Simulation summary

When Mn₂TiO₄ (manganese orthotitanate) (P4₃22) is calculated with r²SCAN+U, the shear modulus G is 55 GPa and the E-modulus is 147 GPa.

When CoPtN (R3̄m) is calculated with r2SCAN, the shear modulus G is 123 GPa, the E-modulus is 320 GPa, the negative ratio of transverse to axial strain is 0.30, the mass per unit volume is 13.8 g/cm^3, the B is 270 GPa and the universal elastic anisotropy index is 0.59.